First-principles data

We ran r²SCAN+rVV10 on the (001) surface of C12H12Cl4Cu2N6 (C2/c) (ending in H over CH, H (out of CuH), C (out of C2H), C, Cl, N, C (out of CCl), CH (out of C2H), Cu (out of CuH), C and NH2Cl) and found that its average surface stress (fxx + fyy)/2 (positive in tension) is 0.3 N/m.
We ran r²SCAN+rVV10 on a (110)-oriented tetragonal PbSnTe2 surface (P4/mmm) (PbSnTe2-terminated, with PbSnTe2 beneath) and found that its average surface stress (fxx + fyy)/2 (positive in tension) is 0.0 N/m.
When the (001) surface of GeAsTe2 (Pmmm) (ending in half a plane of GeTe over AsTe) is calculated with r²SCAN+rVV10, the average surface stress (fxx + fyy)/2 (positive in tension) is 1.4 N/m.
We ran DFT (r2SCAN) on a (001)-oriented monoclinic Sr2Mg3Cu2 surface (C2/m) (terminated by half a layer of Mg, with Cu beneath) and found that its average surface stress (fxx + fyy)/2 (positive in tension) is 0.7 N/m.
We ran r²SCAN+rVV10 on a (210)-oriented cubic ordered In0.75Al0.25As surface (P-43m) (terminated by half a layer of In, with As beneath) and found that its average surface stress (fxx + fyy)/2 (positive in tension) is 1.1 N/m.
When a (10-10)-oriented trigonal BaSrGa2Si2 surface (P-3m1) (terminated by half a layer of BaSr, with GaSi beneath) is calculated with DFT (r2SCAN), the average surface stress (fxx + fyy)/2 (positive in tension) is 1.4 N/m.
When a (001)-oriented tetragonal NaMgAs surface (P4/nmm) (Na-terminated, with As beneath) is calculated with DFT (r2SCAN), the average surface stress (fxx + fyy)/2 (positive in tension) is 0.5 N/m.
When a (101)-oriented triclinic Pb(AsF6)F surface (P-1) (F-terminated, with Pb and F beneath) is calculated with r²SCAN+rVV10, the average surface stress (fxx + fyy)/2 (positive in tension) is 0.2 N/m.
We ran DFT (r2SCAN) on a (10-10)-oriented trigonal Li3NdBi2 surface (P-3m1) (terminated by Li (out of LiBi), with Bi (out of LiBi) and LiNd beneath) and found that its average surface stress (fxx + fyy)/2 (positive in tension) is 0.6 N/m.
When a (131)-oriented orthorhombic MnPd3Pt2 surface (Cmmm) (MnPd3Pt2-terminated, with MnPd3Pt2 beneath) is calculated with DFT (r2SCAN), the average surface stress (fxx + fyy)/2 (positive in tension) is 2.6 N/m.
When a (001)-oriented monoclinic Ba2GeAs2 surface (P2_1/c) (Ge-terminated, with Ba beneath) is calculated with r²SCAN+rVV10, the average surface stress (fxx + fyy)/2 (positive in tension) is 0.3 N/m.
We ran DFT (r2SCAN) on a (10-10)-oriented hexagonal TbPt2Sn surface (P6_3/mmc) (terminated by half a layer of Sn, with TbPt2 beneath) and found that its average surface stress (fxx + fyy)/2 (positive in tension) is 1.4 N/m.
We ran DFT (r2SCAN) on a (10-2)-oriented monoclinic Y2OS2 surface (P2_1/c) (S-terminated, with Y beneath) and found that its average surface stress (fxx + fyy)/2 (positive in tension) is 1.1 N/m.
We ran r²SCAN+rVV10 on a (021)-oriented orthorhombic Nb2PS10 surface (P2_12_12) (P-terminated, with S, S and 8 S beneath) and found that its average surface stress (fxx + fyy)/2 (positive in tension) is 0.1 N/m.
When a (131)-oriented orthorhombic YNiGe2 surface (Cmcm) (Ni-terminated, with Ge beneath) is calculated with DFT (r2SCAN), the average surface stress (fxx + fyy)/2 (positive in tension) is 1.6 N/m.
When a (111)-oriented cubic Laves phase YPt2 surface (terminated by half a layer of Pt, with Y beneath) is calculated with DFT (r2SCAN), the average surface stress (fxx + fyy)/2 (positive in tension) is 1.8 N/m.
We ran DFT (r2SCAN) on a (001)-oriented tetragonal HoMgSn surface (I4/mmm) (Ho-terminated, with Sn beneath) and found that its average surface stress (fxx + fyy)/2 (positive in tension) is 0.8 N/m.
When a (111)-oriented Ni surface (Ni-terminated, with Ni beneath) is calculated with DFT (r2SCAN), the average surface stress (fxx + fyy)/2 (positive in tension) is 2.1 N/m.
We ran DFT (r2SCAN) on the (0001) surface of rhombohedral B4C (R-3m) (ending in half a plane of C over 3 B) and found that its average surface stress (fxx + fyy)/2 (positive in tension) is 0.4 N/m.
We ran DFT (r2SCAN) on the (110) surface of BaTiO3 (C2221) (ending in BaO (out of Ba2Ti2O2) over 2 O, BaTi2O (out of Ba2Ti2O2) and 4 O) and found that its average surface stress (fxx + fyy)/2 (positive in tension) is 0.8 N/m.
We ran DFT (r2SCAN) on a (001)-oriented tetragonal Mg2ZnIn surface (P4/mmm) (terminated by half a layer of In, with Mg beneath) and found that its average surface stress (fxx + fyy)/2 (positive in tension) is 0.3 N/m.
When the (11-26) surface of Sr3Au2 (R-3) (ending in Sr2Au over Sr) is calculated with DFT (r2SCAN), the average surface stress (fxx + fyy)/2 (positive in tension) is 0.5 N/m.
We ran DFT (r2SCAN) on the (110) surface of CaIn5O8 (F-43m) (ending in half a plane of O over half a plane of In, half a plane of O and CaIn3O4) and found that its average surface stress (fxx + fyy)/2 (positive in tension) is 0.2 N/m.
When a (0001)-oriented rhombohedral Ti4SnS8 surface (R-3m) (terminated by half a layer of Sn, with 4 S beneath) is calculated with DFT (r2SCAN), the average surface stress (fxx + fyy)/2 (positive in tension) is -0.3 N/m.